Simulation summary

With r2SCAN meta-GGA, we obtain for the Ti6VGa5 (001) surface (space group No. 10) an adsorption energy of whole H2O in r2SCAN of -0.81 eV.